First-principles data

r2SCAN meta-GGA run on orthorhombic Sc2PtZn3 in Fmmm finished: g(EF) = 0.46 per eV per atom
r2SCAN meta-GGA run on tetragonal CaY2MgO in P4/mmm finished: g(EF) = 0.79 per eV per atom
r2SCAN meta-GGA run on tetragonal Hf3Mn2Zn in P4/mmm finished: g(EF) = 1.05 per eV per atom
r2SCAN+rVV10 run on orthorhombic FeTaTe4 in Pmn21 finished: g(EF) = 0.29 per eV per atom